Computed values

Task: estimate the LDA result for MoIr (P6̄m2).
Answer: unit cell volume (2 atoms) 28.81 Å³

Task: estimate the r2SCAN+D3(BJ) result for W3VS6Se2 (P3m1).
Answer: unit cell volume 221.4 Å³, number of atoms in the cell 12 and volume per atom 18.45 Å³

Task: estimate the r2SCAN+rVV10 result for RbGe₂Cl₅ (Cmcm).
Answer: unit cell volume 877.4 Å³ and number of formula units Z 4

Task: estimate the r2SCAN result for Cu₂AlBS₄ (C2).
Answer: unit cell volume (Z = 2) 258.2 Å³